Simulation summary

r2SCAN, harmonic, at constant volume predicts that C<sub>2</sub>N<sub>3</sub>Ti<sub>8</sub> (C2/m, no. 12) (element: Ti) has a harmonic heat capacity at 298 K by r2SCAN of 240 J/(mol K).

r2SCAN, harmonic, at constant volume predicts that AlDyNi (P-62m, no. 189) has a harmonic heat capacity at 298 K by r2SCAN of 70.2 J/(mol K).

r2SCAN, harmonic, at constant volume gives Fe<sub>2</sub>GaNi<sub>5</sub> (P4/mmm, no. 123) a harmonic heat capacity at 298 K by r2SCAN of 184.0 J/(mol K).

r2SCAN+rVV10, harmonic, at constant volume predicts that GaAl2Te3 (C2/m) has a harmonic heat capacity at 298 K by r2SCAN of 139.2 J/(mol K).

r2SCAN, harmonic, at constant volume predicts that CuSc<sub>2</sub>Tc (Fm-3m, no. 225) has a harmonic heat capacity at 298 K by r2SCAN of 93.6 J/(mol K).

r2SCAN, harmonic, at constant volume predicts that Hf<sub>3</sub>N<sub>4</sub>Y (Cmmm, no. 65) has a harmonic heat capacity at 298 K by r2SCAN of 160.0 J/(mol K).

r2SCAN, harmonic, at constant volume predicts that H<sub>8</sub>Hf<sub>3</sub>Li (Pm-3m, no. 221) (element: H) has a harmonic heat capacity at 298 K by r2SCAN of 118 J/(mol K).

r2SCAN, harmonic, at constant volume gives kesterite copper zinc tin selenide (Cu2ZnSnSe4) a harmonic heat capacity at 298 K by r2SCAN of 190.4 J/(mol K).

r2SCAN, harmonic, at constant volume predicts that Ge<sub>3</sub>O<sub>8</sub>Zn<sub>2</sub> (C2/m, no. 12) has a harmonic heat capacity at 298 K by r2SCAN of 233 J/(mol K).

r2SCAN+rVV10, harmonic, at constant volume gives Hg2SeS (P-4m2) a harmonic heat capacity at 298 K by r2SCAN of 95.6 J/(mol K).

r2SCAN, harmonic, at constant volume gives Hf<sub>2</sub>Li<sub>12</sub>Mg<sub>3</sub>N<sub>18</sub>Zr<sub>7</sub> (C2/m, no. 12) a harmonic heat capacity at 298 K by r2SCAN of 756 J/(mol K).

r2SCAN, harmonic, at constant volume gives Co<sub>6</sub>Fe (C2/m, no. 12) a harmonic heat capacity at 298 K by r2SCAN of 159.6 J/(mol K).